Simulation summary

| crystal | space group | case | functional | remark | top optical phonon [cm⁻¹] |
|---|---|---|---|---|---|
| In2Al2N3Sb | Pm | +1.5% biaxial strain in the (100) plane | PET-OMat-S (machine-learned potential) | without LO-TO splitting | 675 |